LAK predicts that Mg2Sc3AlO8 [R-3m] (remark: doubtful: it includes the strain energy of another functional's geometry) has a mixing energy relative to MgAl2O4 and MgSc2O4 in the Fd-3m structure of 46.36 meV per atom.